First-principles data

With r²SCAN, we obtain for Dy2SrO4 [Pnma] a frequency of the strongest IR mode of 254 1/cm, a band strength A of the most intense IR absorption of 1806 km/mol, a sum of infrared (IR) band intensities of 5436 km/mol and a maximum polar LO phonon wavenumber of 625 1/cm.

Calculations on Fe7Ni2 [P-3m1] (+2.4% biaxial strain in the (0001) plane) with PBEsol yield a (0001) out-of-plane strain of -1.269 %.

With LDA, we obtain for InSbGeTe4 [R3m] (remark: doubtful: the gap is so narrow that the bands may be crossed or inverted) a calculated band gap Eg of 0.06 eV.

With r²SCAN+U, we obtain for Cr2TiO4 [I41/amd] a calculated band gap Eg of 1.60 eV.

With PET-OMat-S (machine-learned potential), we obtain for In5N3Sb2 [R-3m] a Voigt–Reuss–Hill shear modulus of 22.21 GPa, a Young's modulus (Voigt–Reuss–Hill average) of 60.21 GPa, an elastic tensor component C11 of 130.6 GPa, an elastic tensor component C12 of 68.26 GPa, an elastic tensor component C13 of 35.76 GPa and an elastic tensor component C33 of 100.9 GPa.

With HSE06, we obtain for PoCl6F2 [P-1] a calculated Eg (direct) of 1.63 eV, a calculated band-gap energy (incl. SOC) of 1.24 eV and a calculated smallest direct gap including spin–orbit coupling (SOC) of 1.25 eV.

Calculations on Bi2Sr2Ra [P-3m1] with r²SCAN+rVV10 yield a DOS effective mass md* of the conduction band of 0.14 m₀, a Nc at 300 K of 1.3e+18 per cm³, an energy of the next conduction band above the lowest one of 1.01 eV, an effective mass (holes) of 1.1 m₀, a valence-band density-of-states effective mass of 2.6 m₀ and an effective density of states for holes at T = 300 K of 1.1e+20 per cm³.

Calculations on In [Cmce] with r²SCAN yield a density of states at the Fermi level of 0.22 per eV per atom.